First-principles data

1. SOF2 (No. 1): PET-OMat-S+D3(BJ) (machine-learned potential) cell volume (4 atoms) 70.46 Å³
2. potassium niobium selenide (KNbSe3) (No. 221): vdW-DF3-opt2 cell volume 131.2 Å³, number of atoms in the cell 5